Calculated properties

| crystal | symmetry | functional | result |
|---|---|---|---|
| monoclinic Mo3ThK2O12 | No. 15 | DFT (r2SCAN) | first-neighbor distance r(Mo–O) 1.72 Å; first-neighbor distance r(Th–O) 2.33 Å; first-neighbor distance r(K–O) 2.70 Å |
| TiCo4Ga | F-43m | DFT (r2SCAN) | smallest cobalt–cobalt separation d_min 2.35 Å; first-neighbor distance r(Co–Ga) 2.76 Å; first-neighbor distance r(Ti–Co) 2.76 Å |
| tetragonal ZrMg14Ca | No. 123 | DFT (r2SCAN) | smallest magnesium–magnesium separation d_min 3.01 Å; first-neighbor distance r(Mg–Zr) 3.11 Å; first-neighbor distance r(Ca–Mg) 3.26 Å |
| RbLuF4 | Cmcm | DFT (r2SCAN) | first-neighbor distance r(Lu–F) 2.09 Å; first-neighbor distance r(Rb–F) 2.86 Å |
| tetragonal ZnPd2Ni | No. 139 | DFT (r2SCAN) | first-neighbor distance r(Ni–Pd) 2.61 Å; first-neighbor distance r(Pd–Zn) 2.61 Å |
| orthorhombic Ir5RhY6 | No. 65 | DFT (r2SCAN) | first-neighbor distance r(Y–Ir) 2.95 Å; first-neighbor distance r(Y–Rh) 2.96 Å |
| tetragonal Au2YSr | No. 123 | DFT (r2SCAN) | first-neighbor distance r(Y–Au) 3.04 Å; first-neighbor distance r(Sr–Au) 3.39 Å |
| tetragonal NiFeMn2 | No. 119 | DFT (r2SCAN) | first-neighbor distance r(Mn–Fe) 2.56 Å; first-neighbor distance r(Mn–Ni) 2.56 Å |
| orthorhombic Fe2MnTa3 | No. 65 | DFT (r2SCAN) | first-neighbor distance r(Ta–Mn) 2.63 Å; first-neighbor distance r(Ta–Fe) 2.64 Å |
| monoclinic BiCaO3 | No. 12 | DFT (r2SCAN) | first-neighbor distance r(Bi–O) 2.11 Å; first-neighbor distance r(Ca–O) 2.32 Å |
| rhombohedral Cu16MgY2 | No. 160 | DFT (r2SCAN) | smallest copper–copper separation d_min 2.44 Å; first-neighbor distance r(Mg–Cu) 2.49 Å; first-neighbor distance r(Y–Cu) 2.92 Å |
| rhombohedral FeBiF6 | No. 148 | r2SCAN+U | first-neighbor distance r(Fe–F) 1.94 Å; first-neighbor distance r(Bi–F) 2.27 Å |